| Compound | Symmetry | System | Theory | Result |
|---|---|---|---|---|
| Zr$_{5}$Pt$_{1.5}$Sb$_{1.5}$ | P6$_{3}$/mcm | randomly mixed alloy | r2SCAN meta-GGA | ⟨d$_{NN}$(Zr–Pt)⟩ 2.93 Å; ⟨d$_{NN}$(Zr–Sb)⟩ 2.99 Å; average Pt–Pt nearest-neighbor distance 3.15 Å; ⟨d$_{NN}$(Pt–Sb)⟩ 3.46 Å; average Sb–Sb nearest-neighbor distance 3.44 Å |
| Mo(S$_{0.25}$Te$_{0.75}$)$_{2}$ | P6$_{3}$/mmc | randomly mixed alloy | r2SCAN+rVV10 | ⟨d$_{NN}$(Mo–S)⟩ 2.42 Å; ⟨d$_{NN}$(Mo–Te)⟩ 2.72 Å |